| Crystal | Space group | Functional | Result |
|---|---|---|---|
| CeSi | Pnma | PBEsol | cell volume V (8 atoms) 178.1 Å³ |
| orthorhombic TaNbP2 (tantalum niobium phosphide) | Pmm2 | HSE06 | cell volume V (8 atoms) 125.0 Å³ |
| rhombohedral BiSbTe3 | R3m | PBE+D3(BJ) | cell volume V (hexagonal axes, 15 atoms) 487.8 Å³; volume per atom 32.52 Å³ |
| orthorhombic LaInOSe2 | Aem2 | HSE06 | cell volume V 462.5 Å³; number of formula units Z 4 |
| Sr2MgWSe6 | I4/m | PET-OMAD-S (machine-learned potential) | cell volume V 492.5 Å³; number of formula units Z 2 |
| Sr3Pt2Ga4 | C2/m | r²SCAN | cell volume V 434.3 Å³; number of formula units Z 2 |
| monoclinic intermetallic MoTa2W5 | Pm | PBEsol | cell volume V 128.3 Å³; number of formula units Z 1; volume per atom 16.04 Å³ |
| ZrVGe | P4/nmm | HSE12s | cell volume V (Z = 2) 99.77 Å³ |
| rhombohedral Ba2SbI | R-3m | r2SCAN+rVV10 | cell volume V (hexagonal axes) 542.3 Å³; number of atoms in the cell 12 |
| rhombohedral SbAs (antimony arsenide) | R3m | r²SCAN | cell volume V (hexagonal axes) 158.9 Å³; number of formula units Z 3; volume per atom 26.48 Å³ |
| rhombohedral FeCrO3 (iron chromium oxide) | R-3 | r2SCAN+U | cell volume V (hexagonal axes, Z = 6) 320.1 Å³ |
| monoclinic Re2MoS5Se | Cm | rVV10 | cell volume V 341.4 Å³; number of formula units Z 2; volume per atom 18.96 Å³ |